Simulation summary

| Formula | Space group | Theory | Result |
|---|---|---|---|
| Cl5 K2 P1 | I4mm | SevenNet-l3i5 (machine-learned potential) | unit-cell volume (Z = 2) 468.3 Å³; volume per atom 29.27 Å³ |
| Ga2 O4 V1 | Imma | r²SCAN+U | volume of the unit cell (Z = 4) 292.3 Å³ |